First-principles data

At the r2SCAN+rVV10 level, rhombohedral Ra$_2$P$_2$S$_6$ (space group R$\bar{3}$m, #166) shows a net magnetic moment of 0.00 μB per formula unit.

At the DFT-r2SCAN level, rhombohedral Y$_3$Te$_2$ (space group R$\bar{3}$m, #166) shows a net magnetic moment of 0.72 μB per formula unit.

At the DFT-HSE06 level, orthorhombic Nd$_2$PtCu (space group Amm2, #38) (remark: another spin order may be lower) shows a net magnetic moment of 6.76 μB per formula unit.

According to DFT-PBE, rock-salt TmAs (remark: other calculations of this phase find no net moment) has a net magnetic moment of 1.60 μB per formula unit.

According to DFT-PBEsol, cubic Sr$_2$CrWO$_6$ (space group Fm$\bar{3}$m, #225) has a net magnetic moment of 2.0 μB per formula unit.

At the r2SCAN+rVV10 level, monoclinic Ga$_2$P$_2$HCl (space group P2$_1$/m, #11) shows a net magnetic moment of 0.00 μB per formula unit.

At the r2SCAN+rVV10 level, trigonal WSeS (space group P31m, #157) shows a net magnetic moment of 0.00 μB per formula unit.

According to DFT-r2SCAN, TaNi2 (space group I4/mmm) has a net magnetic moment of 0.00 μB per formula unit.

At the TPSS level, Mn5NiSnGe (space group Amm2) (remark: another spin order may be lower) shows a net magnetic moment of 8.97 μB per formula unit.

At the DFT-r2SCAN level, Ba3MnTa2O9 (space group P-3m1) shows a net magnetic moment of 0.00 μB per formula unit.

According to r2SCAN+rVV10, monoclinic Cs$_2$TlAs$_3$P$_4$ (space group Cc, #9) has a net magnetic moment of 0.00 μB per formula unit.

According to DFT-PBEsol, tetragonal Ti$_4$MoCo$_5$ (space group P4/mmm, #123) has a net magnetic moment of 0.48 μB per formula unit.

At the r2SCAN+rVV10 level, Ag(HF2)F3 (space group P-1) shows a net magnetic moment of 0.00 μB per formula unit.

At the DFT-r2SCAN level, CePd3In2 (space group Pnma) shows a net magnetic moment of 0.00 μB per formula unit.

According to DFT-PBEsol, LiSb(BO3)2 (space group R-3) has a net magnetic moment of 0.00 μB per formula unit.

According to r2SCAN+rVV10, monoclinic Bi$_2$ReO$_6$F (space group Cc, #9) has a net magnetic moment of 0.00 μB per formula unit.

At the TPSS level, hexagonal MnTe (space group P6$_3$/mmc, #194) (remark: not the ground state) shows a net magnetic moment of 3.89 μB per formula unit.

According to DFT-PBEsol, NaCaLa(O2)F4 (space group Cm) has a net magnetic moment of 0.00 μB per formula unit.

At the DFT-r2SCAN level, LaNiRhIn (space group Pmma) shows a net magnetic moment of 0.00 μB per formula unit.

According to DFT-HSE06, BiGaTeO6 (space group P312) has a net magnetic moment of 0.00 μB per formula unit.

According to DFT (LDA), tetragonal Sr$_2$Cu$_3$O$_4$Cl$_2$ (space group I4/mmm, #139) has a net magnetic moment of 0.52 μB per formula unit.

At the HLE16 level, Cu2CoI4 (space group Fmm2) shows a net magnetic moment of 0.00 μB per formula unit.

At the SOGGA level, trigonal Ce$_2$O$_2$S (space group P$\bar{3}$m1, #164) shows a net magnetic moment of 2.0 μB per formula unit.

At the DFT-HSE06 level, Hf2O2(CO3)F2 (space group Amm2) shows a net magnetic moment of 0.00 μB per formula unit.

At the DFT-r2SCAN level, tetragonal BaAc$_2$AgO$_5$ (space group P4/mbm, #127) (remark: the magnetic order is undecided) shows a net magnetic moment of 0.00 μB per formula unit.

At the DFT-r2SCAN level, trigonal TaGeSi (space group P3$_2$12, #153) shows a net magnetic moment of 0.00 μB per formula unit.

At the DFT-r2SCAN level, cubic Laves phase YbAl$_2$ shows a net magnetic moment of 0.00 μB per formula unit.

According to DFT-HSE06, ScZr4Co5 (space group P4/mmm) has a net magnetic moment of 4.07 μB per formula unit.

At the PBE+U level, monoclinic Eu$_2$Pt$_2$In (space group C2/c, #15) shows a net magnetic moment of 14.28 μB per formula unit.

At the r2SCAN-L level, cubic TiCo$_2$Ga (space group Fm$\bar{3}$m, #225) shows a net magnetic moment of 1.01 μB per formula unit.

At the DFT-r2SCAN level, HfTi2Ge (space group Cmcm) shows a net magnetic moment of 0.00 μB per formula unit.

According to DFT-r2SCAN, Ca4EuO(BO3)3 (space group Cm) has a net magnetic moment of 6.00 μB per formula unit.